Calculated properties

With PBEsol, we obtain for BaAl2RuO6 (space group P21/m) a unit cell volume (Z = 2) of 284.6 Å³. Calculations on tetragonal CuEuTeF (space group P4/nmm, tetragonal) with PBEsol yield a unit cell volume (Z = 2) of 154.1 Å³. Calculations on monoclinic ZnPtHf4 (space group C2/m, monoclinic) with SevenNet-0 (machine-learned potential) yield a unit cell volume of 236.4 Å³, a number of formula units Z of 2 and a volume per atom of 19.70 Å³. With SCAN+rVV10, we obtain for orthorhombic VB (space group Pnma, orthorhombic) (remark: doubtful: the cell isn't fully relaxed) a unit cell volume of 71.60 Å³ and a number of atoms in the cell of 8.